When Eu2LuS3 (space group #164) is calculated with r²SCAN (remark: the magnetic order is undecided), the maximum atomic magnetic moment μ_max is 6.75 Bohr magnetons, the saturation magnetization is 1.18 T, the absolute DOS spin polarization at EF is 26 % and the energetic preference for ferromagnetism over the lowest-lying alternative ordering is 1 meV per magnetic atom.
We ran DD-RSH-CAM with spin-orbit coupling on CuGaSTe (space group #24) and found that its calculated Eg^dir − Eg (DD-RSH-CAM) is 0.00 eV.
When BaZn2As2 (space group Fddd) is calculated with r2SCAN+rVV10, the E above hull is 59 meV/atom, the cohesive energy (E_coh) is 3.13 eV/atom and the theoretical density is 5.80 g/cc.
When Al2Se3TeZn (space group #1) is calculated with r2SCAN+rVV10, the lattice vibrational free energy at 50 K is 34 meV/atom, the lattice vibrational free energy at 100 K is 30 meV/atom, the lattice vibrational free energy at 200 K is 10 meV/atom, the lattice vibrational free energy at 298 K is -20 meV/atom, the lattice vibrational free energy at 600 K is -154 meV/atom and the lattice vibrational free energy at 1000 K is -390 meV/atom.